- RbAu2In2 [C2/m]: r2SCAN mean Bader basin volume (Rb) 26.2 Å³, mean Bader basin volume (Au) 28.9 Å³, mean Bader basin volume (In) 27.3 Å³
- Ti6O [P-31c]: r2SCAN mean Bader basin volume (Ti) 16.1 Å³, mean Bader basin volume (O) 9.7 Å³
- MnTi4S8 [P-3m1]: r2SCAN+rVV10 mean Bader basin volume (Mn) 10.4 Å³, mean Bader basin volume (Ti) 9.0 Å³, mean Bader basin volume (S) 24.0 Å³